Computed values

orthorhombic CoLa2O4 by r²SCAN+U → magnetic moment per formula unit 0.00 μB
γ′-AlNi3 (Pm-3m) by LDA (remark: doubtful: the smearing may have much effect on the result) → magnetic moment per formula unit 0.00 μB
Ta7Se2S (P4/nmm) by r²SCAN+rVV10 → magnetic moment per formula unit 0.00 μB
Co6FeV (P-6m2) by rVV10 (remark: doubtful; another spin order may be lower) → magnetic moment per formula unit 8.05 μB
olivine FeLiPO4 by revPBE (remark: in its own antiferromagnetic order) → magnetic moment per formula unit 0.00 μB
RuFeSrGe2 (I-4m2) by r²SCAN → magnetic moment per formula unit 2.37 μB
Ag3Pd6Ge (P2_1/m) by r²SCAN → magnetic moment per formula unit 0.00 μB
α-MnTe (P6_3/mmc) by GGA-PBEsol (remark: not the ground state) → magnetic moment per formula unit 4.07 μB
ThCaN2 (R-3m) by HSE → magnetic moment per formula unit 0.00 μB
MnVBa3O8 (R3m) by GGA-PBEsol (remark: another spin order may be lower) → magnetic moment per formula unit 2.00 μB
ZrHf2B2C2 (R3m) by r²SCAN → magnetic moment per formula unit 0.00 μB
Ag2TeBr6 (R-3) by r²SCAN+rVV10 → magnetic moment per formula unit 0.00 μB
Si5P6H2 (I-43m) by r²SCAN → magnetic moment per formula unit 0.00 μB
γ2-Al8Mn5 by r²SCAN → magnetic moment per formula unit 3.6 μB
OsKI6 (R-3) by r²SCAN+rVV10 → magnetic moment per formula unit 0.00 μB
AlTi2BaO6 (Cm) by TM (remark: another spin order may be lower) → magnetic moment per formula unit 1.00 μB
Fe2Ga3Al5 (P21) by r²SCAN → magnetic moment per formula unit 0.00 μB
Ni3Pt3FeMn (P4mm) by GGA-PBEsol (remark: another spin order may be lower) → magnetic moment per formula unit 9.29 μB
AgPd6Mn2 (C2/m) by WC (remark: not the ground state) → magnetic moment per formula unit 9.47 μB
baddeleyite-type HfO2 by r²SCAN+rVV10 → magnetic moment per formula unit 0.00 μB
Li3TiAl2O6 (C2/m) by LDA+U (remark: another spin order may be lower) → magnetic moment per formula unit 1.00 μB
Na2Au (I4/mcm) by r²SCAN+rVV10 → magnetic moment per formula unit 0.00 μB
Ba(N3)Cl (P21/m) by r²SCAN → magnetic moment per formula unit 0.00 μB
CrCaSi2O6 (C2/c) by r²SCAN → magnetic moment per formula unit 0.00 μB